DFT results

Compound	Symmetry	Case	Theory	Remark	Result
AuSb3O6	P2/m, no. 10	-	DFT-PBEsol	-	lowest zone-centre optic mode frequency (negative when imaginary) -100.3 cm^-1
Sr2MnO3	Immm, no. 71	using the Sr2CuO3 cell parameters	hybrid DFT (HSE06)	-	lowest zone-centre optic mode frequency (negative when imaginary) 124.9 cm^-1
GeZr2TiO8	Cmm2, no. 35	-	DFT-PBEsol	-	lowest zone-centre optic mode frequency (negative when imaginary) 36.45 cm^-1
SnGe3Si6	I-4m2, no. 119	-	DFT (LDA)	-	lowest zone-centre optic mode frequency (negative when imaginary) 67.70 cm^-1
Pt5FeZn4	P4/mmm, no. 123	-	PET-OMat-S (machine-learned potential)	-	lowest zone-centre optic mode frequency (negative when imaginary) 39.23 cm^-1
SrPdAg4	P-6m2, no. 187	under biaxial strain of -3% in the (10-10) plane, other dimensions fixed	DFT (r2SCAN)	-	lowest zone-centre optic mode frequency (negative when imaginary) 51.26 cm^-1
Cs2SeI4	I4/mmm	+2.4% biaxial strain in the (001) plane	hybrid DFT (HSE06)	-	lowest zone-centre optic mode frequency (negative when imaginary) 19.12 cm^-1
Mn2CoSn	F-43m, no. 216	+1.2% uniaxial deformation along [111]	DFT-PBEsol	doubtful	lowest zone-centre optic mode frequency (negative when imaginary) 184.6 cm^-1
ZnGeS2	P3m1, no. 156	-	rev-vdW-DF2	-	lowest zone-centre optic mode frequency (negative when imaginary) 56.09 cm^-1
CaF2-type platinum dialuminide	-	-3.6% uniaxial deformation along [001]	PET-OMAD-S (machine-learned potential)	-	lowest zone-centre optic mode frequency (negative when imaginary) 238.2 cm^-1
LaCuTe	P4/nmm, no. 129	-	DFT-PBEsol	-	lowest zone-centre optic mode frequency (negative when imaginary) -47.08 cm^-1
Lu2PtAg	P4/mmm, no. 123	-	DFT-PBEsol	-	lowest zone-centre optic mode frequency (negative when imaginary) 73.75 cm^-1; basal-plane ρ_e-ph at 300 K 17.19 micro-ohm cm; ρ_ph(300 K) along c 18.22 micro-ohm cm; λ 0.550; electron MFP at 300 K 5.714 nm
TaSb4	C2/c, no. 15	-	DFT-PBEsol	-	lowest zone-centre optic mode frequency (negative when imaginary) 49.00 cm^-1
Li2TlAlSe4	I-4, no. 82	-	PET-OMAD-S (machine-learned potential)	-	lowest zone-centre optic mode frequency (negative when imaginary) 54.38 cm^-1
In2Ga2BAs5	I-4m2, no. 119	+1.5% uniaxial deformation along [110]	DFT-PBEsol	-	lowest zone-centre optic mode frequency (negative when imaginary) 43.33 cm^-1
CsCl-type TiCo	-	under biaxial strain of +2% in the (110) plane	DFT-PBEsol	-	lowest zone-centre optic mode frequency (negative when imaginary) 217.4 cm^-1
Zn3Ag	Cmmm, no. 65	using the Cd3Ag cell parameters	hybrid DFT (HSE06)	-	lowest zone-centre optic mode frequency (negative when imaginary) 29.08 cm^-1
KRb3Pt2H4	P-4m2, no. 115	uniaxially strained by -2.4% along [100], zero transverse strain	DFT (r2SCAN)	-	lowest zone-centre optic mode frequency (negative when imaginary) 35.87 cm^-1; mean high-frequency relative permittivity 3.253; directionally averaged long-wavelength refractive index 1.804
SrOsIrSe6	P312, no. 149	-	DFT (r2SCAN)	doubtful: it relaxed to a cell whose proportions differ from the given one's by over 8%	lowest zone-centre optic mode frequency (negative when imaginary) -26.13 cm^-1
Ta3ZrW2	P4/mmm, no. 123	using the Ta3NbW2 cell parameters	HSE12	-	lowest zone-centre optic mode frequency (negative when imaginary) 50.89 cm^-1
Ba2ScAgO4	P4/mmm, no. 123	-	DFT-PBEsol	-	lowest zone-centre optic mode frequency (negative when imaginary) 78.68 cm^-1; mean high-frequency relative permittivity 4.915; directionally averaged long-wavelength refractive index 2.217; birefringence (n_e − n_o) 0.091
Li2AgCl3	Immm, no. 71	-	DFT (r2SCAN)	-	lowest zone-centre optic mode frequency (negative when imaginary) -95.43 cm^-1
TaRh6Al5	Cmmm, no. 65	-	DFT-PBEsol	-	lowest zone-centre optic mode frequency (negative when imaginary) 114.1 cm^-1
PdNiSi	P4_2/mmc, no. 131	-	DFT-PBEsol	-	lowest zone-centre optic mode frequency (negative when imaginary) 135.0 cm^-1; basal-plane ρ_e-ph at 300 K 7.858 micro-ohm cm; ρ_ph(300 K) along c 5.081 micro-ohm cm; λ 0.226; electron MFP at 300 K 19.02 nm